Within r2SCAN+rVV10 with HSE06 band edges, the BaTiO<sub>3</sub> (010) [Amm2]/CaF<sub>2</sub> (110) [Fm-3m] interface is found to have an E<sub>v</sub>(BaTiO<sub>3</sub>) - E<sub>v</sub>(CaF<sub>2</sub>) of 3.05 eV and an E<sub>c</sub>(BaTiO<sub>3</sub>) - E<sub>c</sub>(CaF<sub>2</sub>) of -2.92 eV. Fm-3m Li2O(111) on P63/mmc MoSe2(0001) was studied in r2SCAN+rVV10 with HSE06 band edges, where its E<sub>v</sub>(Li<sub>2</sub>O) - E<sub>v</sub>(MoSe<sub>2</sub>) equals -0.45 eV and its E<sub>c</sub>(Li<sub>2</sub>O) - E<sub>c</sub>(MoSe<sub>2</sub>) equals 4.81 eV. Fm-3m MgSe(100) on C2/m Gd3BiO3(100) was studied in r2SCAN+rVV10 with HSE06 band edges (remark: 4f levels left out), where its E<sub>v</sub>(MgSe) - E<sub>v</sub>(Gd<sub>3</sub>BiO<sub>3</sub>) equals -2.83 eV and its E<sub>c</sub>(MgSe) - E<sub>c</sub>(Gd<sub>3</sub>BiO<sub>3</sub>) equals -0.916 eV. Within r2SCAN+rVV10 with HSE06 band edges, the CaNb<sub>2</sub>O<sub>4</sub> (100) [Pbcm]/CaSe (100) [Fm-3m] interface is found to have an E<sub>v</sub>(CaNb<sub>2</sub>O<sub>4</sub>) - E<sub>v</sub>(CaSe) of 1.95 eV and an E<sub>c</sub>(CaNb<sub>2</sub>O<sub>4</sub>) - E<sub>c</sub>(CaSe) of 1.20 eV. Within r2SCAN+rVV10, the ZnSnAs<sub>2</sub> (110) [I-42d]/AgInSe<sub>2</sub> (110) [I-42d] interface (remark: not checked against measurements) is found to have an E<sub>v</sub>(ZnSnAs<sub>2</sub>) - E<sub>v</sub>(AgInSe<sub>2</sub>) of 0.43 eV and an E<sub>c</sub>(ZnSnAs<sub>2</sub>) - E<sub>c</sub>(AgInSe<sub>2</sub>) of 0.36 eV. Within r2SCAN+rVV10 with HSE06 band edges, P41212 SiO2(100) on Fm-3m BaSe(100) is found to have an E<sub>v</sub>(SiO<sub>2</sub>) - E<sub>v</sub>(BaSe) of -3.02 eV and an E<sub>c</sub>(SiO<sub>2</sub>) - E<sub>c</sub>(BaSe) of 1.87 eV. the Si<sub>3</sub>N<sub>4</sub> (10-10) [P31c]/Ca<sub>3</sub>AsN (100) [Pnma] interface was studied in r2SCAN+rVV10 with HSE06 band edges, where its E<sub>v</sub>(Si<sub>3</sub>N<sub>4</sub>) - E<sub>v</sub>(Ca<sub>3</sub>AsN) equals -3.05 eV and its E<sub>c</sub>(Si<sub>3</sub>N<sub>4</sub>) - E<sub>c</sub>(Ca<sub>3</sub>AsN) equals 1.46 eV. Within r2SCAN+rVV10 with HSE06 band edges, the BaF<sub>2</sub> (110) [Fm-3m]/MgCl<sub>2</sub> (0001) [P-3m1] interface, lattice match 2 is found to have an E<sub>v</sub>(BaF<sub>2</sub>) - E<sub>v</sub>(MgCl<sub>2</sub>) of 0.767 eV and an E<sub>c</sub>(BaF<sub>2</sub>) - E<sub>c</sub>(MgCl<sub>2</sub>) of 2.60 eV. Within r2SCAN+rVV10 with HSE06 band edges, the CaWO<sub>4</sub> (112) [I4<sub>1</sub>/a]/YNbO<sub>4</sub> (22-1) [C2/c] interface is found to have an E<sub>v</sub>(CaWO<sub>4</sub>) - E<sub>v</sub>(YNbO<sub>4</sub>) of -0.539 eV and an E<sub>c</sub>(CaWO<sub>4</sub>) - E<sub>c</sub>(YNbO<sub>4</sub>) of -0.142 eV. Within r2SCAN+rVV10 with HSE06 band edges, the CdSnP<sub>2</sub> (101) [I-42d]/AgInS<sub>2</sub> (101) [I-42d] interface, lattice match 2 (remark: this method missed its lab check) is found to have an E<sub>v</sub>(CdSnP<sub>2</sub>) - E<sub>v</sub>(AgInS<sub>2</sub>) of 0.49 eV and an E<sub>c</sub>(CdSnP<sub>2</sub>) - E<sub>c</sub>(AgInS<sub>2</sub>) of 0.24 eV. Within r2SCAN+rVV10, the CdSnP<sub>2</sub> (101) [I-42d]/ZnGeAs<sub>2</sub> (101) [I-42d] interface, lattice match 3 (remark: not checked against measurements) is found to have an E<sub>v</sub>(CdSnP<sub>2</sub>) - E<sub>v</sub>(ZnGeAs<sub>2</sub>) of -0.38 eV and an E<sub>c</sub>(CdSnP<sub>2</sub>) - E<sub>c</sub>(ZnGeAs<sub>2</sub>) of -0.15 eV. Within r2SCAN+rVV10 with HSE06 band edges, Ibam Ba2ZnAs2(110) on I41/a CaMoO4(112) is found to have an E<sub>v</sub>(Ba<sub>2</sub>ZnAs<sub>2</sub>) - E<sub>v</sub>(CaMoO<sub>4</sub>) of 4.40 eV and an E<sub>c</sub>(Ba<sub>2</sub>ZnAs<sub>2</sub>) - E<sub>c</sub>(CaMoO<sub>4</sub>) of 0.694 eV.